DFT results

- Sb4O7 [P-1, No. 2]: r2SCAN+D3(BJ)-ATM unit cell volume (22 atoms) 320.7 Å³, volume per atom 14.58 Å³
- LaOH [R-3m, No. 166]: DFT-PBEsol unit cell volume (hexagonal axes, 18 atoms) 274.8 Å³
- intermetallic Fe7Cr6 [R-3m, No. 166]: PET-OMat-S (machine-learned potential) unit cell volume (hexagonal axes, Z = 3) 439.9 Å³, volume per atom 11.28 Å³
- MgB2GeO6 [R-3, No. 148]: DFT (r2SCAN) unit cell volume (hexagonal axes) 260.6 Å³, number of atoms in the cell 30, volume per atom 8.685 Å³
- Co3P4O14 [P-1, No. 2]: r2SCAN+U unit cell volume 264.0 Å³, number of atoms in the cell 21
- Sn2S3Se [Imm2]: PET-OMAD-S (machine-learned potential) unit cell volume 568.6 Å³, number of formula units Z 4
- LiRuO3 (lithium ruthenium oxide) [Pnma, No. 62]: DFT (r2SCAN) unit cell volume 187.9 Å³, number of atoms in the cell 20, volume per atom 9.394 Å³
- NbTiCN [P4/mmm, No. 123]: DFT (r2SCAN) unit cell volume (4 atoms) 41.85 Å³
- CuInHfSe3 (copper indium hafnium selenide) [Cmcm, No. 63]: DFT (r2SCAN) unit cell volume 559.4 Å³, number of formula units Z 4
- intermetallic CoCuAl6 [P-6m2, No. 187]: DFT (r2SCAN) unit cell volume (8 atoms) 115.1 Å³
- Hg3CdSe3Te [R3m, No. 160]: DFT (LDA) unit cell volume (hexagonal axes, 24 atoms) 700.0 Å³, volume per atom 29.17 Å³
- β-NaFeO2-type zinc germanium nitride: hybrid DFT (HSE06) unit cell volume (Z = 4) 181.8 Å³